{"formula": "MnCoB", "sg": "Fmmm", "xc": "revPBE", "total magnetic moment [μB per formula unit]": 2.13}
{"formula": "ScSiSe₃", "sg": "P3̄1m", "xc": "r2SCAN", "net moment per formula unit [μB]": 0.00}
{"formula": "RuIr2B2", "sg": "R3m", "xc": "r2SCAN", "total magnetic moment [μB per formula unit]": 0.00}
{"formula": "Fe₂IrPd", "sg": "Pmmm", "xc": "r2SCAN", "total spin moment [μB/formula unit]": 0.00}
{"formula": "PbTiF₆", "sg": "Fm3̄m", "xc": "r2SCAN", "magnetic moment per formula unit [μB]": 0.00}
{"formula": "AsPS₄", "sg": "Cc", "xc": "r2SCAN", "magnetic moment [μB/formula unit]": 0.00}
{"formula": "ZnAlPSe", "sg": "Pmc2₁", "xc": "r2SCAN", "magnetic moment [μB per formula unit]": 0.00}
{"formula": "Cu₅InTe₄", "sg": "P4̄2m", "xc": "r2SCAN+rVV10", "net magnetic moment [μB/formula unit]": 0.00}
{"formula": "V₂S₃Se", "sg": "P3m1", "xc": "vdW-DF-cx", "remark": "another spin order may be lower", "net magnetic moment [μB/formula unit]": 1.50}
{"formula": "Cd₃As₂", "sg": "P4₂/nmc", "xc": "r2SCAN+rVV10", "magnetic moment [μB per formula unit]": 0.00}
{"formula": "Mg₂CoCuO₆", "sg": "R3", "xc": "PBEsol", "remark": "another spin order may be lower", "total magnetic moment [μB per formula unit]": 0.99}
{"formula": "Cs3TlF6", "sg": "Fm-3m", "xc": "r2SCAN", "net moment per formula unit [μB]": 0.00}
{"formula": "FeCo₆Pd₂", "sg": "C2/m", "xc": "r2SCAN", "remark": "another spin order may be lower", "net magnetic moment [μB/formula unit]": 14.73}
{"formula": "MoTlOI₄", "sg": "C2", "xc": "TASK", "remark": "not the ground state", "magnetic moment [μB per formula unit]": 1.00}
{"formula": "Pd₅Mn", "sg": "Cmmm", "xc": "r2SCAN+rVV10", "magnetic moment per formula unit [μB]": 5.69}
{"formula": "Al₂TeSe₂", "sg": "Cmc2₁", "xc": "r2SCAN+rVV10", "total magnetic moment [μB/formula unit]": 0.00}